formula  space group  case  theory  remark  E_int of the pair (< 0 for attraction) [eV]
Ir₄SeO₇  P1  pair in the middle configuration  r²SCAN+D3(BJ)  doubtful: it includes the strain energy of another functional's geometry  -0.845
Ru₄BeSn₇  Cm  pair in the middle configuration  SevenNet-l3i5 (machine-learned potential)  -  0.011
La₃Y₆In₉Bi₂Te₁₆  P1  near configuration  PBEsol  doubtful: the reference from which the result counts may be unsound  0.177
Pb4Cd2Sn2AsTe7  Cm  far pair  r2SCAN  doubtful: it includes the strain energy of another functional's geometry  -0.015